1. WTiO4 (space group C2/m): GGA-PBEsol mean atomic volume 12.1 A^3/atom
2. GaZnZrCa (space group F-43m): TPSS mean atomic volume 20.4 A^3/atom
3. ZnK2SiTe4 (space group I-42m): r²SCAN mean atomic volume 32.2 A^3/atom
4. KNS3 (space group R3m): rev-vdW-DF2 mean atomic volume 23.0 A^3/atom